Within r2SCAN, magnesite (magnesium carbonate) (R-3c) is found to have a high-frequency dielectric constant of 2.66, a vibrational part of the static dielectric constant of 3.86, an optical index n of 1.63, a birefringence magnitude of 0.177, a R (below Eg) of 0.058 and an electronic polarizability of 3.95 Å³ per formula unit. As measured, it has a refractive index of 1.65 (magnesite, at 589 nm, mean of the principal indices) and a size of the birefringence of 0.191 (magnesite, at 589 nm).